DFT results

orthorhombic InGa5Al2N8 (C222), point defect O_{N} (next to 1 Al, 2 Ga and 1 In), site fraction 1/16 / r2SCAN / substitution energy E_sub -1.0 eV
moganite (silica) / r2SCAN / Δa/a (%) per 1% ΔV/V 0.24 / Δb/b (%) per 1% ΔV/V 0.42 / percent c-axis strain at 1% volumetric strain 0.37